When PtS2 (R-3m) is calculated with LDA (remark: doubtful: it relaxed to a cell whose proportions differ from the given one's by over 8%), the unit cell volume (hexagonal axes) is 315.0 Å³, the number of atoms in the cell is 18 and the volume per atom is 17.50 Å³.
When Ga2 Ir3 Nb1 (C2/m) is calculated with PBEsol, the volume of the conventional unit cell (Z = 8) is 710.4 Å³ and the volume per atom is 14.80 Å³.
We ran r2SCAN on Cu1 Mn2 Ni2 Pd1 (I4mm) and found that its unit cell volume is 306.9 Å³ and its number of formula units Z is 4.
We ran r²SCAN+U on Fe1 Ni1 O6 Y2 (P2_1/c) and found that its cell volume V is 219.8 Å³ and its number of atoms in the cell is 20.
When Co1 Ni1 Sn4 (R-3m) is calculated with LDA, the volume of the conventional unit cell (hexagonal axes) is 339.3 Å³ and the number of atoms in the cell is 18.
We ran PBE on hcp Zr and found that its volume of the conventional unit cell (2 atoms) is 46.78 Å³.
When O4 Pu1 Rb1 (Pmmm) is calculated with r2SCAN, the volume of the unit cell (Z = 2) is 220.9 Å³.
When TaNiAl (F-43m) is calculated with r2SCAN, the volume of the unit cell (Z = 4) is 188.6 Å³.
When alpha-GeTe (R3m) is calculated with PBE, the unit cell volume (hexagonal axes) is 168.9 Å³ and the number of atoms in the cell is 6.
We ran HSEsol on Au1 S2 Tl1 (P4/mbm) and found that its unit cell volume (Z = 2) is 194.1 Å³.
When Ba2Co3O7 (P-421m) is calculated with r²SCAN+U, the volume of the conventional unit cell (Z = 2) is 388.1 Å³ and the volume per atom is 16.17 Å³.
We ran r2SCAN on Cr6 Hf1 N8 Zr1 (Fmmm) (remark: not the ground state) and found that its cell volume is 632.2 Å³ and its number of formula units Z is 4.
We ran PBEsol on B12P6As3BiSb2 (Pm) and found that its volume of the unit cell is 326.8 Å³ and its number of atoms in the cell is 24.
We ran r2SCAN on Au1 Ca1 La1 (P-62m) and found that its cell volume V is 265.0 Å³, its number of formula units Z is 3 and its volume per atom is 29.44 Å³.
When H3 Li1 Na1 Rb1 (Imm2) is calculated with MACE-MPA-0 (machine-learned potential), the unit cell volume (12 atoms) is 190.1 Å³.
When ordered K1.5Na0.5N2I (Cm) is calculated with r2SCAN, the volume of the unit cell is 541.2 Å³ and the number of atoms in the cell is 20.
When Al6 O12 W1 (R-3) is calculated with MACE-MPA-0 (machine-learned potential), the unit cell volume (hexagonal axes, 57 atoms) is 532.4 Å³.
We ran PBEsol on ordered GaAs0.2Sb0.8 (R3m) and found that its cell volume V (hexagonal axes, 30 atoms) is 821.3 Å³ and its volume per atom is 27.38 Å³.
When As (Pm-3m) is calculated with r²SCAN+D3(BJ), the unit cell volume is 19.70 Å³, the number of atoms in the cell is 1 and the volume per atom is 19.70 Å³.
We ran r2SCAN on Ba1 Ca1 O1 S1 (P6_3mc) and found that its cell volume V is 207.6 Å³ and its number of atoms in the cell is 8.
We ran r2SCAN on P1 Ta3 (I-4) and found that its unit-cell volume is 519.4 Å³ and its number of atoms in the cell is 32.
When Cd1 Se1 Sn1 Te1 (R3m) is calculated with SevenNet-l3i5 (machine-learned potential), the volume of the conventional unit cell (hexagonal axes, Z = 3) is 337.2 Å³.
We ran r²SCAN+D3(BJ) on Nb2 S6 W1 (C2/m) and found that its cell volume V is 346.9 Å³ and its number of atoms in the cell is 18.
We ran PBE0 on Bi-I and found that its cell volume (hexagonal axes, 6 atoms) is 217.4 Å³.